Crystal  Space group  Functional  Result
Na2ZnGeO4  Pc  r2SCAN  conventional cell volume (16 atoms) 211.7 Å³
Rh2Pd3  R-3m  PBEsol  conventional cell volume (hexagonal axes) 211.8 Å³; number of formula units Z 3
CuAgAl2Se2Te2  P1  r2SCAN  conventional cell volume (Z = 1) 207.3 Å³
PdSeO3  P2_1/m  r2SCAN+rVV10  conventional cell volume 150.1 Å³; number of atoms in the cell 10
AgBSe2  C2  r2SCAN+rVV10  conventional cell volume 299.8 Å³; number of formula units Z 4
AgAlS2  P3m1  PBEsol  conventional cell volume (4 atoms) 71.47 Å³; volume per atom 17.87 Å³
MnCr2S4  C2/m  r2SCAN  conventional cell volume (14 atoms) 244.0 Å³
HfZrTiTeSe5  Cm  rev-vdW-DF2  conventional cell volume (Z = 2) 448.4 Å³
Lu4B2O9  P2_1/c  HSE06  conventional cell volume 682.2 Å³; number of formula units Z 4
Ga2PAs  Pmm2  LDA  conventional cell volume 83.27 Å³; number of formula units Z 1
MoZn2Al  P4/mmm  HSE06  conventional cell volume (4 atoms) 57.43 Å³
AsSb  P4/mmm  PET-OMat-S (machine-learned potential)  conventional cell volume (2 atoms) 51.37 Å³
α-Ga4GeO8  C2/m  GFN1-xTB (tight binding)  conventional cell volume 299.5 Å³; number of atoms in the cell 26
WMoS2Se2  Pm  r2SCAN+D3(BJ)  conventional cell volume (6 atoms) 114.9 Å³; volume per atom 19.15 Å³
TaMoN2  Imm2  vdW-DF-cx  conventional cell volume (8 atoms) 82.93 Å³
rock-salt TmAs  Fm-3m  r2SCAN  conventional cell volume 187.0 Å³; number of atoms in the cell 8; volume per atom 23.38 Å³
Ba3RhC3N3  P6_3/m  PBEsol  conventional cell volume (20 atoms) 418.9 Å³
Sc5IrGa2  I4/mcm  r2SCAN  conventional cell volume 644.8 Å³; number of formula units Z 4
K35F37  P-1  r2SCAN+rVV10  conventional cell volume 1323 Å³; number of atoms in the cell 72
K2ClI  C2/m  PET-OMAD-S+D3(BJ) (machine-learned potential)  conventional cell volume 543.3 Å³; number of formula units Z 4
YTaO4  I-4m2  PBEsol  conventional cell volume 174.6 Å³; number of formula units Z 2
K2CdSnS4  I-42m  SevenNet-l3i5 (machine-learned potential)  conventional cell volume (16 atoms) 429.5 Å³
Sr3Si5  P-62m  r2SCAN  conventional cell volume 203.7 Å³; number of atoms in the cell 8
LaGaSe3  C2/m  r2SCAN+rVV10  conventional cell volume (Z = 4) 526.2 Å³; volume per atom 26.31 Å³
PtCu3Al3  R3m  PBEsol  conventional cell volume (hexagonal axes) 285.1 Å³; number of atoms in the cell 21
cubic FeF3  Pm-3m  PET-OMat-S (machine-learned potential)  conventional cell volume (Z = 1) 59.54 Å³
TiRuIrAl  F-43m  MACE-MPA-0 (machine-learned potential)  conventional cell volume (16 atoms) 227.9 Å³
MgHgBe2Te4  P3m1  PET-MAD-S 1.6 (machine-learned potential)  conventional cell volume (8 atoms) 227.2 Å³
ZnSc2O4  Fd-3m  r2SCAN0  conventional cell volume (56 atoms) 657.4 Å³
kyawthuite (BiSbO4)  -  MS2  conventional cell volume 314.4 Å³; number of formula units Z 4; volume per atom 13.10 Å³
Hf3ZrN4Se2  Cm  PBEsol  conventional cell volume 295.3 Å³; number of formula units Z 2
NbCo3Ti2  P4/mmm  MACE-MPA-0 (machine-learned potential)  conventional cell volume 81.42 Å³; number of formula units Z 1